Computed values

At the PBEsol level, PbSi5 (C2/m) (+2.4% biaxial strain in the (001) plane, other dimensions held) shows a lowest zone-center optical phonon frequency (negative if imaginary) of 38.07 cm⁻¹. According to r²SCAN, Th2N2Se (P-3m1) (remark: without LO-TO splitting) has a highest optical phonon frequency at Γ of 490 cm⁻¹. At the HSE06+BSE level, GeSiO4 (Cmmm, no. 65) (+1.5% shear strain between [001] and [100]) shows a BSE refractive index at 589 nm of 1.932. At the r²SCAN level, CuRa2O3 (Immm, no. 71) shows a first-neighbor distance r(Cu–O) of 1.91 Å and a first-neighbor distance r(Ra–O) of 2.76 Å.